{"formula": "orthorhombic ZnBe₂Se₃", "sg": "Cmc2₁", "xc": "r2SCAN+rVV10", "volume of the conventional unit cell (24 atoms) [Å³]": 448.6}
{"formula": "tetragonal Cd₇Pb", "sg": "P4/mmm", "xc": "PBEsol", "volume of the conventional unit cell (8 atoms) [Å³]": 179.2}